* CaIn2Al2 (Imm2, orthorhombic): DFT (LDA) cell volume V (10 atoms) 229.8 Å³
* CsPb2F5 (I4/mcm, tetragonal): DFT-r2SCAN cell volume V 659.5 Å³, number of atoms in the cell 32
* BaPbP2S6 (P21, monoclinic): r2SCAN+rVV10 cell volume V (20 atoms) 489.8 Å³
* Ag2O (P42/mnm): r2SCAN+D3(BJ)-ATM cell volume V 93.39 Å³, number of formula units Z 2
* ZnNi5V4O16 (C2/m): DFT-r2SCAN cell volume V (52 atoms) 552.0 Å³
* YZnGe (P63/mmc, hexagonal): DFT-r2SCAN cell volume V 121.2 Å³, number of atoms in the cell 6, volume per atom 20.20 Å³
* Fe4(OH)3Br5 (P1): DFT-r2SCAN cell volume V (Z = 1) 263.4 Å³
* ordered Hf2.5Zr0.5N2 (C2/m, monoclinic): r2SCAN+rVV10 cell volume V (20 atoms) 277.8 Å³, volume per atom 13.89 Å³